Computed values

With PBEsol, we obtain for WHf2O6 (space group C2) a volume of the unit cell of 403.6 Å³, a number of atoms in the cell of 18 and a volume per atom of 22.42 Å³.
Calculations on Sn2CGe (space group Pmn21) with PBEsol yield a volume of the unit cell of 171.0 Å³ and a number of atoms in the cell of 8.
Calculations on MoSi2-type Hf2Cu with rVV10 yield a volume of the unit cell of 114.1 Å³, a number of formula units Z of 2 and a volume per atom of 19.01 Å³.
With PBEsol, we obtain for Pt4Al5In (space group Cm) a volume of the unit cell of 330.5 Å³ and a number of formula units Z of 2.
Calculations on AlIn5N6 (space group P31m) with GFN1-xTB (tight binding) yield a volume of the unit cell (12 atoms) of 197.7 Å³.
Calculations on Ca4Sc3N5 (space group P-3m1) with r²SCAN yield a volume of the unit cell (Z = 1) of 199.7 Å³.
Calculations on VRe2 (space group Fd-3m) with BLYP (remark: doubtful) yield a volume of the unit cell (Z = 8) of 395.9 Å³.
With r²SCAN+rVV10, we obtain for Rb3SmTm2Te6 (space group C2/m) a volume of the unit cell (24 atoms) of 876.0 Å³.
Calculations on SrCaPt2Ge2Si4 (space group Amm2) with optB88-vdW yield a volume of the unit cell of 386.3 Å³ and a number of atoms in the cell of 20.
With EAM (force field), we obtain for PtAg (space group P63/mmc) a volume of the unit cell (Z = 2) of 61.45 Å³ and a volume per atom of 15.36 Å³.
With PBEsol, we obtain for Rh2Co2PtAl5 (space group C2/m) a volume of the unit cell of 254.2 Å³ and a number of formula units Z of 2.
With MACE-MPA-0 (machine-learned potential), we obtain for VRuCu2 (space group P4/mmm) a volume of the unit cell of 51.37 Å³ and a number of atoms in the cell of 4.